Calculated properties

| Crystal | Symmetry | Method | Remark | Result |
|---|---|---|---|---|
| K2InGaTe4 | I-4 | DFT (LDA) | doubtful: it relaxed to a cell whose proportions differ from the given one's by over 8% | unit cell volume 565.5 Å³; number of atoms in the cell 16; volume per atom 35.34 Å³ |
| Y2HfSi | Cm | DFT-r2SCAN | - | conventional cell volume 4006 Å³; number of atoms in the cell 160 |
| SrMgSe2 | R-3m | DFT-PBEsol | - | conventional cell volume (hexagonal axes) 296.7 Å³; number of atoms in the cell 12 |
| ZrFe4Al | F-43m, no. 216 | DFT-r2SCAN | - | unit-cell volume (24 atoms) 326.2 Å³ |
| SnSi4C5 | Cm, no. 8 | DFT-r2SCAN | - | cell volume 226.2 Å³; number of formula units Z 2 |
| ordered In0.25Ga0.75As0.75Sb0.25 | P3m1, no. 156 | PET-OMAD-S (machine-learned potential) | - | cell volume V 204.3 Å³; number of atoms in the cell 8 |
| Ba3IrO5 | Immm, no. 71 | MACE-MPA-0 (machine-learned potential) | - | conventional cell volume 312.0 Å³; number of atoms in the cell 18 |
| MgHg7S4Se4 | P3m1, no. 156 | DFT-r2SCAN | - | conventional cell volume 439.2 Å³; number of formula units Z 1; volume per atom 27.45 Å³ |
| HfPt2Ni | I4/mmm, no. 139 | DFT-PBEsol | - | volume of the unit cell (8 atoms) 119.2 Å³; volume per atom 14.90 Å³ |
| MgNiIn | P63/mmc | DFT-r2SCAN | - | conventional cell volume (6 atoms) 100.6 Å³ |
| RuCoNi2Si8 | P4/mmm | PET-OMat-S (machine-learned potential) | - | unit cell volume (Z = 1) 163.8 Å³; volume per atom 13.65 Å³ |
| NbAu7 | Im-3m, no. 229 | PET-OMAD-S (machine-learned potential) | - | volume of the conventional unit cell (16 atoms) 273.6 Å³ |
| hcp holmium | - | BEEF-vdW | - | conventional cell volume 62.44 Å³; number of atoms in the cell 2; volume per atom 31.22 Å³ |
| ZnGeO3 | C2/m | DFT-PBE | - | volume of the conventional unit cell 219.1 Å³; number of formula units Z 4 |
| 1T-titanium(IV) sulfide | - | rVV10 | - | unit-cell volume (Z = 1) 58.60 Å³ |
| CuTaWO7 | Cc, no. 9 | r2SCAN+rVV10 | - | conventional cell volume (Z = 4) 442.0 Å³ |